Calculated properties

Crystal  Symmetry  Functional  Result  expt.
InGaP2S8  P222  r²SCAN and r²SCAN+rVV10  refractive indices for light polarised (along a) 2.066; refractive indices for light polarised (along b) 2.042; refractive indices for light polarised (along c) 1.928  -
SiO2 (silicon dioxide)  C2221  r2SCAN  refractive indices for light polarised (along a) 1.467; refractive indices for light polarised (along b) 1.467; refractive indices for light polarised (along c) 1.469  SiO2 (quartz, P3121): refractive index = 1.46 (single crystal, at 4300 nm, in the basal plane); SiO2 (α-quartz, P3121): refractive index = 1.553 (at 589 nm, along c)
AlPS4 (aluminum thiophosphate)  P222  r²SCAN and r²SCAN+rVV10  refractive indices for light polarised (along a) 1.967; refractive indices for light polarised (along b) 1.992; refractive indices for light polarised (along c) 1.897  -
LaY15O24  C2  r2SCAN  refractive indices for light polarised (at θ = 57° from z and φ = 0° from x) 1.941; refractive indices for light polarised (at θ = 33° from z and φ = 180° from x) 1.943; refractive indices for light polarised (along b) 1.943  -
NaAlP2S6  Fdd2  r2SCAN  refractive indices for light polarised (along a) 1.913; refractive indices for light polarised (along b) 2.034; refractive indices for light polarised (along c) 2.222  -
Ag3Mg2SbO6  P3112  r2SCAN  refractive indices for light polarised (across c) 2.238; refractive indices for light polarised (along c) 2.186  -